First-principles data

Task: estimate the DFT-r2SCAN result for GaPON2 in No. 9 (temperature: 300, grain: 20).
Answer: lattice thermal conductivity along c at 300 K by the Boltzmann equation in r2SCAN 30.12 W/(m K)

Task: estimate the DFT-r2SCAN result for Pd2Pt3Ag in No. 164.
Answer: reflectance (450 nm) 65 %, reflectance (550 nm) 69 %, reflectance (633 nm) 74 % and reflectance (650 nm) 75 %

Q: What does r²SCAN+rVV10 give for CdI2-type SiS2?
A: The bulk over shear modulus is 1.43, the longitudinal sound speed is 5.67 km/s, the transverse sound speed is 3.41 km/s, the mean sound speed is 3.77 km/s, the Debye temperature is 426 K and the minimum lattice thermal conductivity is 1.0 W/(m K).

Task: estimate the DFT-r2SCAN result for the (131) surface of Sc2Se2S in C2/m (ending in S over Sc4Se4).
Answer: outer atoms move out from slab middle (S) 0.15 Å

Task: estimate the r²SCAN+rVV10 result for PtPTe in No. 60.
Answer: volume 23 Å³/atom

Q: What does DFT-HSE06 give for Rb2PdH6 in No. 225?
A: The bulk modulus is 14 GPa.

Task: estimate the r²SCAN+D3(BJ)-ATM result for Ge substituting for As in Ag2CuAsSe4 in I-4 (1 in 5).
Answer: calculated gap between filled and empty levels 0.000 eV

Task: estimate the r²SCAN+rVV10 and r²SCAN result for Rb6HgSe4 in No. 186.
Answer: largest shear thickness coupling k2 13.5 %, largest clamped film e31f 0.46 C/m² and largest harvesting figure 2.7 GPa

Task: estimate the DFT-r2SCAN result for RaSiO3 in No. 19.
Answer: electrons per atom (filled shells, Si 3p) 0.9, band centre from the valence band top (filled shells, Si 3p) -3.89 eV, electrons per atom (filled shells, O 2p) 5.2 and band centre from the valence band top (filled shells, O 2p) -2.01 eV

Q: What does DFT-PBEsol give for the (001) surface of AgCuSb in P4/nmm (12.6 Å film) (remark: doubtful)?
A: The density of states within about 0.2 eV of the Fermi level is 0.441 states/eV per atom.

Q: What does DFT-HSE06 give for C14H10N4O4 in No. 2?
A: The calculated least direct gap is 4.13 eV and the calculated band gap with spin-orbit coupling is 4.13 eV.

Task: estimate the DFT-r2SCAN result for Ca3Ag8Sn in No. 160.
Answer: mean Bader charge (Ca) 1.38 e, mean Bader charge (Ag) -0.46 e and mean Bader charge (Sn) -0.43 e